Q: What does r2SCAN+rVV10 give for AgHgSBr in Pmma?
A: The volumetric mass density is 6.61 g/cc, the energy above the convex hull of competing phases is 9 meV/atom and the E_coh is 2.47 eV/atom.
Experiment gives AgHgSBr (orthorhombic) a density of 6.59 g/cm³ (X-ray density).

Q: What does r²SCAN give for KRa3F6 in R-3m, #166?
A: The E_f is -3.6 eV/atom.